DFT results

r2SCAN meta-GGA run on PtTa2C (No. 166) finished: Drude plasma energy ħΩ_p = 5.39 eV, root mean square (RMS) electron velocity on the Fermi surface = 4.99 ×10⁵ m/s, bulk resistivity × electron mean free path = 9.58 ×10⁻¹⁶ Ω m², lowest plasma frequency ωp = 3.16 eV, largest principal plasma frequency = 6.21 eV, product of resistivity and electron mean free path along the most favourable axis = 7.31 ×10⁻¹⁶ Ω m²
r2SCAN+rVV10 run on AsP (P21/m) finished: EFG tensor eigenvalue Vzz for As = -9.45 ×10²¹ V/m², asymmetry parameter η of the As EFG tensor = 0.40, magnitude of e²qQ/h at the As site = 71.1 MHz, highest ν_NQR(As) = 36.5 MHz, EFG tensor eigenvalue Vzz for P = -6.92 ×10²¹ V/m², asymmetry parameter η of the P EFG tensor = 0.18
r2SCAN+rVV10 run on amorphous (TiO2)0.925(Ta2O5)0.075 (remark: a learned potential made the glass; this method failed its lab check; its conductivities tend to be low) finished: thermal conductivity (Allen-Feldman, 600 K) = 1.31 W/mK
DFT (PBEsol) run on Al3GaB2P6 (No. 5), Cu_i[0] center, 36-atom supercell, elemental reference states (remark: doubtful) finished: defect formation enthalpy ΔHf = 1.76 eV
r2SCAN meta-GGA run on In2Cu2TeS3 (No. 5) (remark: signs depend on the cell's orientation) finished: piezoelectric charge coefficient d14 = -4.5 pC/N, piezoelectric charge coefficient d16 = 4.0 pC/N, piezoelectric charge coefficient d21 = 1.7 pC/N, piezoelectric charge coefficient d22 = 0.2 pC/N, piezoelectric charge coefficient d23 = -1.3 pC/N, piezoelectric charge coefficient d25 = -3.0 pC/N
PBE0 run on MgAg2SnTe4 (I-4), +1.2% uniaxial strain along [100] finished: calculated minimum direct band gap = 1.707 eV
r2SCAN meta-GGA run on IrCo5 (No. 189) finished: L* (CIELAB colour) = 86, a* = -1, b* = 1, metric chroma C*ab = 2
r2SCAN meta-GGA run on Pd3Co4Fe3 (No. 156) finished: net magnetic moment μ = 1.71 μB/atom
HSE06 hybrid DFT run on AgYSe2 (No. 19) finished: minimum optical phonon frequency ω_min at the Γ point (imaginary modes negative) = 29.19 cm^-1
r2SCAN meta-GGA run on Fe3Y4B6(110) surface (No. 12), Y-terminated, with 2 B and Y beneath finished: work function Φ = 2.67 eV
DFT (PBEsol) run on ZnCu2Ti (No. 225) finished: mean atomic volume = 12.9 Å³ per atom
r2SCAN+rVV10 run on 2H-molybdenum sulfide selenide, at a temperature of 600 K finished: median phonon group velocity (heat-carrying modes, κ_max direction) = 2.7 km/s, median relaxation time of heat-carrying phonons along the highest-κ direction = 16 ps
r2SCAN with spin–orbit coupling run on CdHg4S5 (No. 156) (remark: The undoped crystal's own electrons and holes change the coefficient by 10 μV/K or more up to 10¹⁹ per cm³ at 300 K, up to 10²⁰ at 600 K and up to 10²⁰ at 900 K, and the second set's often at heavier doping and lower temperature too. Those values, of which some even have their sign reversed, hang on the gap, and on giving electrons and holes the same relaxation time. r2SCAN usually makes a gap too narrow) finished: intrinsic Seebeck coefficient at room temperature = -135 μV/K, intrinsic Seebeck coefficient at 600 K = -109 μV/K, intrinsic Seebeck coefficient at 900 K = -90 μV/K
DFT (PBEsol) run on Rb2CdF4 (I4/mmm) finished: calculated bandgap = 3.76 eV
r2SCAN+U run on monoclinic manganese metagermanate, at a temperature of 300 K finished: median mean free path of heat-carrying phonons = 34 nm, thermal-conductivity-weighted median phonon group velocity = 3.0 km/s, median lifetime of heat-carrying phonons = 10 ps
r2SCAN meta-GGA run on Mn4MoSc (No. 216) finished: orbital-resolved DOS at EF for Sc 3d (eV⁻¹ per Sc atom) = 0.91, orbital-resolved DOS at EF for Mo 4d (eV⁻¹ per Mo atom) = 1.28, orbital-resolved DOS at EF for Mn 3d (eV⁻¹ per Mn atom) = 0.62
optB86b-vdW run on BeCN2 (I-4m2) finished: minimum optical phonon frequency ω_min at the Γ point (imaginary modes negative) = 357.8 cm^-1
HSE06 hybrid DFT run on AlInPAs (No. 25) finished: minimum optical phonon frequency ω_min at the Γ point (imaginary modes negative) = 51.83 cm^-1
r2SCAN+rVV10 with HSE06 band edges run on CuYBaTe2Se (No. 63), Va_Se center, at the chemical potential limit most favorable to the defect (remark: further charges may be stable) finished: ΔEf(q = +2) with the Fermi energy at the VBM = 1.50 eV, ΔEf(q = +1) with the Fermi energy at the VBM = 2.57 eV, ΔEf(q = 0) with the Fermi energy at the VBM = 2.76 eV
PET-OMat-S (machine-learned potential) run on LiYSe2 (P4/mmm) finished: mean atomic volume = 23.2 Å³ per atom
BEEF-vdW run on C12H4I4Se2S4 (No. 2) finished: calculated bandgap = 0.00 eV
r2SCAN meta-GGA run on Y5O10Se2Cl3 (No. 12) finished: distance to the convex hull = 5 meV/atom, cohesive energy = 5.74 eV/atom, mass density = 4.47 g/cc
r2SCANh run on C5H5ClIN (P21/m) finished: calculated bandgap = 3.01 eV
r2SCAN meta-GGA run on FeB-type titanium monoboride(112) surface finished: work function Φ = 3.79 eV
DFT (PBEsol) run on Sn2Si5 (P1), Ge substituting for Si (site 7 of 10), 1 in 20 finished: DOS near EF (about ±0.4 eV) = 0.122 states/eV per atom
r2SCAN meta-GGA run on Cs3AlGe2O7 (C2/c), at 300 K finished: phonon frequency below which 50% of the heat is carried for a grain size of 100 nm = 37 cm^-1, phonon frequency below which 90% of the heat is carried for a grain size of 100 nm = 362 cm^-1
DFT (PBEsol) run on xenotime-type holmium arsenate finished: largest single-site spin moment (m_max) = 3.874 Bohr magnetons
DFT-LDA run on MgZr6Sn (P-6m2), neutral Zr vacancy (site 2 of 2), 24-atom cell, from the pure elements (remark: doubtful: it includes the strain energy of another functional's geometry) finished: defect formation enthalpy ΔHf = 2.39 eV
r2SCAN meta-GGA run on SnRuY2 (No. 123) finished: product of resistivity and electron mean free path along the least favourable axis = 21.4 ×10⁻¹⁶ Ω m²
r2SCAN+rVV10 run on AsTe (I4/mmm) finished: reflectivity (450 nm) = 76 %, reflectivity (550 nm) = 76 %, reflectivity (633 nm) = 82 %, reflectivity (650 nm) = 82 %
HSE06 hybrid DFT run on VCr2K3Te6 (No. 12) finished: calculated bandgap = 0.56 eV
r2SCAN+rVV10 run on TeO3 (Fd-3m) finished: mass density = 4.66 g/cc, cohesive energy = 3.71 eV/atom [measured: TeO3 (α): density 5.07 g/cm³]